| Compound | Space group | Functional | Result |
|---|---|---|---|
| MoTi3C2Si2 | Pmm2 | HSE06 | unit cell volume 106.5 Å³; number of atoms in the cell 8 |
| Cd2SeTe | R3m | LDA | cell volume (hexagonal axes) 356.5 Å³; number of formula units Z 3 |